First-principles data

When NaCoPbO4 [Cmcm] is calculated with PBE+U, the conventional cell volume is 392.3 Å³, the number of formula units Z is 4 and the volume per atom is 14.01 Å³.

We ran DFT-r2SCAN on LaTiO2N [Imma] and found that its cell volume V (Z = 4) is 244.4 Å³.

We ran DFT-r2SCAN on CdTiTeO6 [P312] and found that its unit-cell volume (9 atoms) is 111.3 Å³ and its volume per atom is 12.36 Å³.

When ZrMoN2 [P63/mmc] is calculated with DFT-r2SCAN, the volume of the unit cell is 87.92 Å³ and the number of atoms in the cell is 8.

When LiAg2VS4 [I-4] is calculated with r²SCAN+rVV10, the unit cell volume (16 atoms) is 337.0 Å³.

When AuGaSiO5 [C2/m] is calculated with DFT-r2SCAN, the unit-cell volume (32 atoms) is 410.2 Å³.

When Sr2AuAl [R3m] is calculated with r²SCAN+rVV10, the unit cell volume (hexagonal axes) is 424.2 Å³ and the number of formula units Z is 3.

When Sc2WIr5B2 [P4/mbm] is calculated with DFT-r2SCAN, the conventional cell volume (20 atoms) is 276.2 Å³.

We ran MACE-MPA-0 (machine-learned potential) on AgCdBi [C2/m] (remark: doubtful: it relaxed to a cell whose proportions differ from the given one's by over 8%) and found that its cell volume V (12 atoms) is 314.5 Å³.

When ZnSO4 [F-43m] is calculated with PET-OMAD-S (machine-learned potential), the volume of the unit cell is 473.9 Å³ and the number of formula units Z is 4.

When HfSn3S8 [R-3m] is calculated with DFT-r2SCAN, the unit cell volume (hexagonal axes) is 848.8 Å³, the number of atoms in the cell is 36 and the volume per atom is 23.58 Å³.

When rutile-type SiO2 is calculated with DFT-PBE, the cell volume V is 48.28 Å³ and the number of formula units Z is 2.

We ran DFT-r2SCAN on InGa2Se2 [R3m] and found that its unit cell volume (hexagonal axes) is 345.7 Å³ and its number of formula units Z is 3.

We ran DFT-PBEsol on TaRh2Al [I4/mmm] and found that its unit cell volume (8 atoms) is 117.2 Å³.

We ran r²SCAN+D3(BJ) on In4S3Se3 [Pm] and found that its volume of the unit cell (20 atoms) is 509.9 Å³ and its volume per atom is 25.50 Å³.

We ran DFT (LDA) on VCrF6 [R-3] and found that its unit-cell volume (hexagonal axes, 24 atoms) is 256.9 Å³.